Simulation summary

r2SCAN meta-GGA run on ZnRu4Si3 (space group Im-3m), H(i) defect (remark: in a cell of 8 atoms) finished: binding energy Eb of one inserted H atom = -1.06 eV, ΔV_rel(H_i) = 4.9 Å^3
r2SCAN meta-GGA run on HfSc4N5 (space group Immm), H(i) defect finished: binding energy Eb of one inserted H atom = -1.67 eV, ΔV_rel(H_i) = 2.8 Å^3, ΔM_tot of the cell on adding one H atom = 0.00 μ_B